tetragonal Mo$_4$CrMnFe$_2$Pt$_8$ (P4/mmm)
functional: r2SCAN
remark: the magnetic order is undecided
maximum magnetic moment on an individual atom: 3.94 μB
magnetization: 0.33 T
magnitude of the spin polarisation P at the Fermi energy: 9 %
ferromagnetic stabilization energy relative to the lowest competing magnetic order: -183 meV per magnetic atom

YFeGe2 (P21/m)
functional: r2SCAN
maximum magnetic moment on an individual atom: 1.77 μB
magnetization: 0.00 T
magnitude of the spin polarisation P at the Fermi energy: 0.00 %
ferromagnetic stabilization energy relative to the lowest competing magnetic order: -68 meV per magnetic atom

K2Mn7Fe4O20(OH)2 (C2/m)
functional: r²SCAN+U
maximum magnetic moment on an individual atom: 3.91 μB
magnetization: 0.34 T
ferromagnetic stabilization energy relative to the lowest competing magnetic order: -44 meV per magnetic atom

Ce2Mn3CoB12 (Pmm2)
functional: r2SCAN
maximum magnetic moment on an individual atom: 1.85 μB
magnetization: 0.00 T
magnitude of the spin polarisation P at the Fermi energy: 0.00 %
ferromagnetic stabilization energy relative to the lowest competing magnetic order: -84 meV per magnetic atom

Ti2Ni3Si (P63/mmc)
functional: r2SCAN
maximum magnetic moment on an individual atom: 0.57 μB
magnetization: 0.26 T
magnitude of the spin polarisation P at the Fermi energy: 42 %
ferromagnetic stabilization energy relative to the lowest competing magnetic order: 5 meV per magnetic atom

WSi2O6 (I-42m)
functional: r²SCAN+U
maximum magnetic moment on an individual atom: 0.82 μB
magnetization: 0.00 T
ferromagnetic stabilization energy relative to the lowest competing magnetic order: -10 meV per magnetic atom

MnFeO(PO4) (P4122)
functional: r²SCAN+U
maximum magnetic moment on an individual atom: 4.14 μB
magnetization: 0.00 T
ferromagnetic stabilization energy relative to the lowest competing magnetic order: -133.8 meV per magnetic atom

monoclinic Mn$_5$CP$_2$ (C2/m)
functional: r²SCAN+rVV10
maximum magnetic moment on an individual atom: 3.10 μB
magnetization: 0.00 T
magnitude of the spin polarisation P at the Fermi energy: 0.00 %
ferromagnetic stabilization energy relative to the lowest competing magnetic order: -24 meV per magnetic atom